formula	symmetry	functional	B_0 [GPa]
La₃BeAlS₇	P6₃, hexagonal	r2SCAN	58
NbReO₆	P4̄2₁m, tetragonal	r2SCAN+rVV10	78